YMnAlO5 (Pbam), at 300 K / r²SCAN+U / a-axis lattice thermal conductivity 12 W/mK / b-axis lattice thermal conductivity 16 W/mK / lattice thermal conductivity along [001] 17 W/mK
tetragonal Rb₂KNi₂F₇ (#139), at T = 300 K / r²SCAN+U / phononic part of the thermal conductivity 2.6 W/mK / k_L (no isotope scattering) 2.6 W/mK / polycrystalline lattice thermal conductivity (100 nm grain size) 2.0 W/mK / lattice thermal diffusivity (D_lat) 1.0 mm²/s / constant-volume volumetric heat capacity ρc_v 2.50 MJ/(m³ K) / heat-capacity-weighted anharmonic phonon linewidth as a percentage of frequency 3.8
RbGaS2 (C2/c), at 300 K / r²SCAN+rVV10 / a-axis lattice thermal conductivity 1.4 W/mK / b-axis lattice thermal conductivity 1.4 W/mK / lattice thermal conductivity along [001] 0.74 W/mK
orthorhombic CaZrO₃, at T = 300 K / DFT-r2SCAN / a-axis lattice thermal conductivity 4.0 W/mK / b-axis lattice thermal conductivity 4.6 W/mK / lattice thermal conductivity along [001] 4.4 W/mK; vs lab value: thermal conductivity 4.6 W/(m K) (commercial dielectric ceramic grade)